Q: What does diffusion Monte Carlo on cohesion (with LDA's fixed nodes) give for calcium tellurite (CaTeO3) in P21?
A: The cohesive energy by diffusion Monte Carlo is 4.45 eV per atom.

Q: What does diffusion Monte Carlo on cohesion (with LDA's fixed nodes) give for BaCa2N2 in P-3m1?
A: The cohesive energy by diffusion Monte Carlo is 3.77 eV per atom.

Task: estimate the diffusion Monte Carlo on cohesion (with LDA's fixed nodes) result for Y2Zr4O11 in C2/m.
Answer: cohesive energy by diffusion Monte Carlo 7.57 eV per atom

Task: estimate the diffusion Monte Carlo on cohesion (with LDA's fixed nodes) result for LiBeBO3 in P-1.
Answer: cohesive energy by diffusion Monte Carlo 5.98 eV per atom

Task: estimate the diffusion Monte Carlo on cohesion (with LDA's fixed nodes) result for As2Te2S in R-3m.
Answer: cohesive energy by diffusion Monte Carlo 2.66 eV per atom

Task: estimate the diffusion Monte Carlo on cohesion (with LDA's fixed nodes) result for Ba2Sc2O5 in Pbam.
Answer: cohesive energy by diffusion Monte Carlo 6.22 eV per atom

Task: estimate the diffusion Monte Carlo on cohesion (with LDA's fixed nodes) result for CaSeO3 in R3c.
Answer: cohesive energy by diffusion Monte Carlo 4.48 eV per atom